NaVO2(IO3)2·H2O (space group P21) was studied in r2SCAN+rVV10, where its elastic modulus c46 equals 0.8 GPa. triclinic Nb2Cr3Mn3O16 (space group P1, No. 1) was studied in r2SCAN+U, where its elastic modulus c44 equals 55.7 GPa, its elastic modulus c55 equals 55.3 GPa, its elastic modulus c66 equals 84.2 GPa, its elastic modulus c14 equals 1.1 GPa, its elastic modulus c15 equals -1.1 GPa and its elastic modulus c16 equals 3.5 GPa. La2CuS4 (space group P21/m) was studied in r²SCAN, where its elastic modulus c46 equals -0.8 GPa. monoclinic CoSc3Si3 (space group C2/m, No. 12) was studied in r²SCAN, where its elastic modulus c46 equals 1.0 GPa. orthorhombic Co2MgLa2 (space group Cmmm, No. 65) was studied in r²SCAN, where its elastic modulus c44 equals 20.4 GPa, its elastic modulus c55 equals 26.4 GPa and its elastic modulus c66 equals 30.5 GPa. Within r²SCAN, Ti3Nb3Sb2 (space group Pmm2) is found to have an elastic modulus c44 of 17.0 GPa, an elastic modulus c55 of 48.6 GPa and an elastic modulus c66 of 38.1 GPa. orthorhombic SnCrCuTe4 (space group Imma, No. 74) was studied in r2SCAN+rVV10, where its elastic modulus c11 equals 87.2 GPa, its elastic modulus c12 equals 41.2 GPa, its elastic modulus c13 equals 43.4 GPa, its elastic modulus c22 equals 88.5 GPa, its elastic modulus c23 equals 47.3 GPa and its elastic modulus c33 equals 87.1 GPa. Within r²SCAN, monoclinic GaZn11La (space group C2/m, No. 12) is found to have an elastic modulus c46 of -0.7 GPa.